Simulation summary

Co$_2$PtNi$_2$Al$_5$ intermetallic (space group P4mm), ordering with P4mm symmetry, 27% of pairs unlike; MACE-MPA-0 (machine-learned potential); energy measured from that of the P4mm ordering with an unlike-pair fraction of 9% 2.164 meV/atom